Computed values

Q: What does LAK give for cubic Si₃As₄ in Fd3̄m?
A: The unit cell volume (56 atoms) is 1136 Å³.

Task: estimate the GGA-PBEsol result for rhombohedral Ca₂SeTe in R3̄m.
Answer: volume of the unit cell (hexagonal axes) 336.5 Å³ and number of formula units Z 3

Q: What does r²SCAN give for BiScO3 in Pnma?
A: The unit cell volume is 261.6 Å³ and the number of formula units Z is 4.

Q: What does r²SCAN give for olivine-type Mg₂GeS₄?
A: The unit cell volume (28 atoms) is 576.5 Å³.

Task: estimate the LDA result for orthorhombic InTaO₄ in Cmmm.
Answer: unit-cell volume (12 atoms) 144.0 Å³

Q: What does r²SCAN give for MgNi3B2 in P6222?
A: The unit cell volume (Z = 3) is 176.6 Å³ and the volume per atom is 9.810 Å³.

Q: What does r²SCAN give for tetragonal Na₂PbSiO₅ in P4/nmm?
A: The unit cell volume is 233.1 Å³, the number of formula units Z is 2 and the volume per atom is 12.95 Å³.

Q: What does r2SCAN+rVV10 give for hexagonal W₂MoSe₆ in P6₃/mcm?
A: The cell volume V (18 atoms) is 377.6 Å³.

Task: estimate the r2SCANh result for monoclinic Zr₃TiSn₄O₁₂ in Pm.
Answer: volume of the conventional unit cell (20 atoms) 281.6 Å³ and volume per atom 14.08 Å³

Q: What does PET-OMat-S (machine-learned potential) give for monoclinic Ti₃Cr₂N₅ in C2/m?
A: The unit cell volume (Z = 2) is 184.9 Å³.

Q: What does MACE-MPA-0 (machine-learned potential) give for Sr6SnGeO2 in Imm2?
A: The unit cell volume is 532.8 Å³ and the number of formula units Z is 2.

Q: What does GGA-PBEsol give for trigonal Mg₂SnS₃ in P3̄m1?
A: The unit cell volume is 117.8 Å³, the number of formula units Z is 1 and the volume per atom is 19.63 Å³.

Task: estimate the r²SCAN result for rhombohedral B₂P₂O₇F₂ in R3̄.
Answer: volume of the unit cell (hexagonal axes, Z = 3) 421.2 Å³

Task: estimate the r2SCAN+rVV10 result for orthorhombic BaSnS₂ in Pmc2₁.
Answer: unit cell volume 222.7 Å³ and number of formula units Z 2

Q: What does r2SCAN+rVV10 give for Cs2NiSb2 in Cmcm?
A: The cell volume V is 1444 Å³ and the number of formula units Z is 8.

Task: estimate the r²SCAN result for Li4CoO4 in P-1.
Answer: unit cell volume (18 atoms) 175.3 Å³ and volume per atom 9.740 Å³

Q: What does GGA-PBEsol give for monoclinic SrPbO₃ in C2/m?
A: The unit cell volume (20 atoms) is 326.7 Å³ and the volume per atom is 16.34 Å³.

Q: What does r²SCAN give for Ni4Ag in I4/m?
A: The unit-cell volume (Z = 2) is 118.9 Å³ and the volume per atom is 11.89 Å³.

Q: What does vdW-DF-cx give for α-SnSe in Pnma?
A: The unit cell volume is 209.7 Å³ and the number of atoms in the cell is 8.

Task: estimate the r²SCAN result for monoclinic KAg₃S₂ in C2/m.
Answer: unit-cell volume 535.0 Å³, number of formula units Z 4 and volume per atom 22.29 Å³

Task: estimate the r2SCAN+rVV10 result for orthorhombic NaLiO in Cmmm.
Answer: unit cell volume (12 atoms) 148.9 Å³ and volume per atom 12.41 Å³

Q: What does MACE-MPA-0 (machine-learned potential) give for orthorhombic Sr₂TaO₂S₂ in Imm2?
A: The volume of the unit cell is 276.8 Å³ and the number of atoms in the cell is 14.

Task: estimate the SevenNet-l3i5 (machine-learned potential) result for Ag2Al in C2/c.
Answer: unit cell volume (Z = 4) 205.1 Å³

Q: What does LDA give for In3GaAl2Sb6 in Cm?
A: The unit cell volume is 749.0 Å³ and the number of atoms in the cell is 24.

Q: What does EAM (force field) give for cubic TaPt₃ in Pm3̄m?
A: The conventional cell volume (4 atoms) is 63.38 Å³.

Q: What does GGA-PBEsol give for tetragonal Co₂Ni₃ in I4/mmm?
A: The cell volume V (10 atoms) is 104.0 Å³.

Task: estimate the LDA result for rock-salt MgSe in Fm3̄m.
Answer: unit cell volume 156.8 Å³ and number of atoms in the cell 8

Q: What does r²SCAN give for orthorhombic La₄O₄(O₂)F₂ in Cmm2?
A: The volume of the conventional unit cell (Z = 2) is 388.6 Å³ and the volume per atom is 16.19 Å³.

Q: What does GGA-PBE give for orthorhombic CaNiOS in Pmmm?
A: The conventional cell volume (4 atoms) is 67.08 Å³.

Task: estimate the SevenNet-l3i5 (machine-learned potential) result for orthorhombic HfZr₂CN₂ in Imm2.
Answer: cell volume (Z = 2) 148.6 Å³ and volume per atom 12.38 Å³

Task: estimate the GGA-PBEsol result for orthorhombic LaFeS₃ in Pnma.
Answer: cell volume 372.2 Å³, number of atoms in the cell 20 and volume per atom 18.61 Å³

Q: What does r2SCAN+SOC give for trigonal NbHf₅C₆ in P3̄m1?
A: The volume of the conventional unit cell (Z = 1) is 146.9 Å³.